Computed values

ZnGa2Se3S (P1), at 300 K; r2SCAN; third-order anharmonic force in classically sampled thermal configurations as a percent of the harmonic force: 18; Γ_4ph as a percentage of Γ_total for heat-carrying phonons: 7; Wigner coherence term as a percentage of total κL: 1